Simulation summary

Calculations on TiWO5 (titanium tungsten oxide) in Amm2 (-1% isotropic strain within the (010) plane) with r²SCAN yield a distance from Ti to its farthest first-shell neighbor of 1.996 Å and an εzz (z normal to the (010) plane) of 0.543 %.